{"compound": "beryllium dibromide (BeBr₂)", "space_group": "Ibam, No. 72", "method": "vdW-DF3-opt2", "volume of the unit cell [Å³]": 308.6, "number of formula units Z": 4}
{"compound": "IrRhCo₂", "space_group": "Cm, No. 8", "method": "PET-OMat-S (machine-learned potential)", "volume of the unit cell (Z = 2) [Å³]": 100.7}
{"compound": "YSi3", "space_group": "I4/mmm", "method": "r²SCAN", "volume of the unit cell [Å³]": 565.1, "number of atoms in the cell": 32, "volume per atom [Å³]": 17.66}
{"compound": "CaBe₄O₅", "space_group": "Cmc2₁, No. 36", "method": "r²SCAN", "volume of the unit cell (Z = 4) [Å³]": 338.8}